orthorhombic W2Au3P5 [Pmn2_1]
functional: PET-MAD, harmonic, on a structure that the potential relaxed and DFT didn't
ω_upper/ω_lower of the lowest phonon gap (MLIP, 1 if none): 1.04
zero-point energy from a machine-learned potential: 40.3 meV atom⁻¹
vibrational entropy at 298 K from a machine-learning potential: 317 J/(mol K)

tetragonal BiSc2F3 [P4mm]
functional: PET-MAD, harmonic, on a structure that the potential relaxed and DFT didn't
ω_upper/ω_lower of the lowest phonon gap (MLIP, 1 if none): 1.02
zero-point energy from a machine-learned potential: 40.8 meV atom⁻¹
vibrational entropy at 298 K from a machine-learning potential: 184.2 J/(mol K)

tetragonal La2Mg2Te5 [P-4m2]
functional: PET-MAD, harmonic, on a structure that the potential relaxed and DFT didn't
ω_upper/ω_lower of the lowest phonon gap (MLIP, 1 if none): 1.58
zero-point energy from a machine-learned potential: 22.4 meV atom⁻¹
vibrational entropy at 298 K from a machine-learning potential: 388.8 J/(mol K)

monoclinic Sr7Mg5Cd12As16 [Cm], element: Mg
functional: a learned potential, harmonic, on a structure that the potential relaxed and DFT didn't
ω_upper/ω_lower of the lowest phonon gap (MLIP, 1 if none): 1.07
zero-point energy from a machine-learned potential: 25.0 meV atom⁻¹
vibrational entropy at 298 K from a machine-learning potential: 1564 J/(mol K)
Mg-projected average phonon frequency ⟨ω⟩ (ML potential): 196 cm^-1
one-dimensional root-mean-square displacement of magnesium at 298 K (MLIP): 0.192 Å

BNSO5F2 [P1]
functional: a learned potential, harmonic, on a structure that the potential relaxed and DFT didn't
ω_upper/ω_lower of the lowest phonon gap (MLIP, 1 if none): 1.06
zero-point energy from a machine-learned potential: 104.1 meV atom⁻¹
vibrational entropy at 298 K from a machine-learning potential: 195 J/(mol K)

K3Pt4In4 [I-43m]
functional: a learned potential, harmonic, on a structure that the potential relaxed and DFT didn't
ω_upper/ω_lower of the lowest phonon gap (MLIP, 1 if none): 1.13
zero-point energy from a machine-learned potential: 20.4 meV atom⁻¹
vibrational entropy at 298 K from a machine-learning potential: 485 J/(mol K)

CdI2-type silicon disulfide (SiS2)
functional: a learned potential, harmonic, on a structure that the potential relaxed and DFT didn't
ω_upper/ω_lower of the lowest phonon gap (MLIP, 1 if none): 1
zero-point energy from a machine-learned potential: 58.2 meV atom⁻¹
vibrational entropy at 298 K from a machine-learning potential: 58.2 J/(mol K)
experiment: SiS2 (Ibam): standard entropy = 80.3 J/(mol K) (298 K)

Nb2PdSn2 [Pbcm]
functional: PET-MAD, harmonic, on a structure that the potential relaxed and DFT didn't
ω_upper/ω_lower of the lowest phonon gap (MLIP, 1 if none): 1
zero-point energy from a machine-learned potential: 26.0 meV atom⁻¹
vibrational entropy at 298 K from a machine-learning potential: 187.5 J/(mol K)

monoclinic PbCu7W8O32 [C2], element: Pb
functional: a learned potential, harmonic, on a structure that the potential relaxed and DFT didn't
ω_upper/ω_lower of the lowest phonon gap (MLIP, 1 if none): 1.01
zero-point energy from a machine-learned potential: 70.8 meV atom⁻¹
vibrational entropy at 298 K from a machine-learning potential: 950 J/(mol K)
Pb-projected average phonon frequency ⟨ω⟩ (ML potential): 96 cm^-1

hexagonal SrC3 [P6_3/mmc]
functional: PET-MAD, harmonic, on a structure that the potential relaxed and DFT didn't
ω_upper/ω_lower of the lowest phonon gap (MLIP, 1 if none): 1.28
zero-point energy from a machine-learned potential: 105.4 meV atom⁻¹
vibrational entropy at 298 K from a machine-learning potential: 67.2 J/(mol K)

orthorhombic TaWSiP [Imm2]
functional: a learned potential, harmonic, on a structure that the potential relaxed and DFT didn't
ω_upper/ω_lower of the lowest phonon gap (MLIP, 1 if none): 1.62
zero-point energy from a machine-learned potential: 48.6 meV atom⁻¹
vibrational entropy at 298 K from a machine-learning potential: 98.0 J/(mol K)

monoclinic Mo5N4 [P2_1/c]
functional: PET-MAD, harmonic, on a structure that the potential relaxed and DFT didn't
ω_upper/ω_lower of the lowest phonon gap (MLIP, 1 if none): 1.25
zero-point energy from a machine-learned potential: 59.7 meV atom⁻¹
vibrational entropy at 298 K from a machine-learning potential: 179.1 J/(mol K)